Calculated properties

## orthorhombic ZnInCrS$_{4}$ [Imma, no. 74]
DFT (r2SCAN) results
splitting between the top valence band and the next same-spin band: 0.00 eV

## monoclinic SrTi$_{2}$O$_{5}$ [C2, no. 5], p-type transport
HSE06 + spin-orbit coupling results
thermoelectric power (TEP) at 300 K with doping of 1e+18 per cubic centimetre: 687 μV K⁻¹
thermoelectric power (TEP) at 300 K with doping of 1e+19 per cubic centimetre: 488 μV K⁻¹
thermoelectric power (TEP) at 300 K with doping of 1e+20 per cubic centimetre: 290 μV K⁻¹
thermoelectric power (TEP) at 300 K with doping of 1e+21 per cubic centimetre: 89 μV K⁻¹

## triclinic Cu$_{9}$Cd$_{3}$SnSb$_{3}$S$_{13}$ [P1, no. 1]
hybrid DFT (HSE06) results
calculated direct gap E$_{g}$^dir: 2.01 eV
ρ: 4.96 g/cm^3
formation energy with respect to competing phases: 9 meV atom⁻¹

## MgHg2Te3 [Cmc21]
r2SCAN+rVV10 results
calculated direct gap E$_{g}$^dir: 0.75 eV
calculated E$_{g}$ (with SOC): 0.50 eV

## tetragonal SrZn$_{2}$Ga$_{2}$ [I4/mmm, no. 139]
DFT (r2SCAN) results
K$_{0}$: 61 GPa

## orthorhombic Ag$_{3}$P$_{2}$O$_{7}$ [Imma, no. 74]
DFT (r2SCAN) results
Pugh ratio (K/G): 3.55
longitudinal elastic wave velocity (v$_{l}$): 4.43 km/s
shear wave velocity: 2.01 km/s
average sound speed v$_{avg}$: 2.26 km/s
Debye temperature (Θ$_{D}$): 278 K
glass limit of κ$_{lat}$: 0.80 W m-1 K-1

## tetragonal LaTe$_{2}$ [P4/nmm, no. 129]
r2SCAN+rVV10 results
La 5d PDOS at E$_{F}$ (states/eV/La atom): 0.090
La 4f PDOS at E$_{F}$ (states/eV/La atom): 0.046
Te 5s PDOS at E$_{F}$ (states/eV/Te atom): 0.009
Te 5p PDOS at E$_{F}$ (states/eV/Te atom): 0.20

## Rh2GeP [Pmc21]
DFT (r2SCAN) results
plasma energy: 3.67 eV
√⟨v_F²⟩: 6.96 ×10⁵ m/s
bulk resistivity × electron mean free path: 25.7 ×10⁻¹⁶ Ω m²
lowest free-carrier plasma energy: 2.79 eV
ω$_{p}$,max: 4.84 eV
resistivity scaling figure of merit ρλ for the best axis: 14.8 ×10⁻¹⁶ Ω m²